First-principles data

1. orthorhombic LuPdP (space group Pnma): r2SCAN+rVV10 unit-cell volume (Z = 4) 201.5 Å³
2. rhombohedral KNaBeGeCl6 (space group R3): MACE-MPA-0 (machine-learned potential) volume of the conventional unit cell (hexagonal axes, Z = 3) 896.7 Å³, volume per atom 29.89 Å³
3. W2B3 (space group Imm2): PET-MAD-S 1.6 (machine-learned potential) unit-cell volume (10 atoms) 97.10 Å³
4. orthorhombic ZnCdP4 (space group F222): GGA-PBEsol unit cell volume 475.1 Å³, number of formula units Z 4
5. trigonal SrIrRhSe6 (space group P312): HSE volume of the conventional unit cell 209.0 Å³, number of formula units Z 1
6. rhombohedral CsGeI3: rVV10 unit cell volume (hexagonal axes) 649.5 Å³, number of formula units Z 3
7. monoclinic Ba6Tb2Al4O15 (space group P2/c): r²SCAN volume of the conventional unit cell 854.3 Å³, number of formula units Z 2, volume per atom 15.82 Å³
8. orthorhombic CeCoSi2 (space group Cmcm): GGA-PBE unit cell volume 268.8 Å³, number of atoms in the cell 16
9. hexagonal TiAg2 (space group P6/mmm): GGA-PBEsol cell volume 49.40 Å³, number of formula units Z 1, volume per atom 16.47 Å³
10. orthorhombic Ru11Mo (space group Pmm2): GFN1-xTB (tight binding) unit-cell volume 173.7 Å³, number of atoms in the cell 12, volume per atom 14.48 Å³
11. trigonal Cs2Sc6S9 (space group P-31m): r²SCAN unit cell volume (Z = 1) 408.9 Å³
12. tetragonal SmPd2Si2 (space group I4/mmm): r²SCAN volume of the unit cell (Z = 2) 173.7 Å³
13. monoclinic CuAgNb2O6 (space group P2_1): GGA-PBEsol cell volume (Z = 2) 227.8 Å³
14. monoclinic InHF (space group C2/m): r2SCAN+rVV10 cell volume 185.6 Å³, number of formula units Z 4, volume per atom 15.47 Å³
15. monoclinic MnGeSb2TeSe4 (space group Cm): GGA-PBE volume of the conventional unit cell 488.5 Å³, number of formula units Z 2, volume per atom 27.14 Å³
16. hexagonal MnFeAs (space group P-62m): r²SCAN unit cell volume 127.4 Å³, number of formula units Z 3
17. rhombohedral TaBS (space group R-3m): r2SCAN+D3(BJ) unit cell volume (hexagonal axes) 249.5 Å³, number of formula units Z 6
18. wurtzite ZnS (space group P6_3mc): SCAN unit-cell volume 77.61 Å³, number of atoms in the cell 4
19. rhombohedral In2Al5P4As3 (space group R3m): GGA-PBEsol volume of the unit cell (hexagonal axes, Z = 3) 959.2 Å³
20. tetragonal LiBaTeF (space group P4/nmm): HSE volume of the unit cell (8 atoms) 197.8 Å³
21. orthorhombic TaMo5 (space group Cmmm): PET-OMat-S (machine-learned potential) unit cell volume 193.7 Å³, number of formula units Z 2
22. triclinic Cs7Ca4(N3)15 (space group P-1): r²SCAN unit-cell volume 1007 Å³, number of formula units Z 1
23. tetragonal La4GeS3 (space group I4/mmm): r2SCAN+rVV10 volume of the conventional unit cell 426.2 Å³, number of atoms in the cell 16
24. hexagonal BaInO2Cl (space group P6_3/mmc): r²SCAN unit-cell volume 228.4 Å³, number of atoms in the cell 10
25. tetragonal ZrTiPd2Cu2Al2 (space group P-4m2): SCAN unit cell volume 118.6 Å³, number of formula units Z 1
26. orthorhombic Sc4AsSe3 (space group Cmmm): HSE volume of the conventional unit cell (Z = 2) 324.3 Å³
27. tetragonal Pt5AgSi (space group P4/mmm): r²SCAN cell volume V 109.4 Å³, number of formula units Z 1
28. cubic Fe7Al (space group Pm-3): r²SCAN cell volume V (8 atoms) 97.04 Å³
29. KMn3O6 (space group C2/m): r²SCAN cell volume 268.5 Å³, number of formula units Z 2
30. monoclinic ScSb3SeTe5 (space group Pm): vdW-DF-C09 unit cell volume 308.8 Å³, number of formula units Z 1
31. PdNi (space group R-3m): GGA-PBEsol unit cell volume (hexagonal axes, 6 atoms) 76.16 Å³, volume per atom 12.69 Å³
32. SnGe3 (space group Cmcm): GGA-PBE volume of the unit cell 430.1 Å³, number of atoms in the cell 16